Cu7 La1 O12 [Im$\bar{3}$] by r2SCAN+U -> calculated bandgap energy 0.60 eV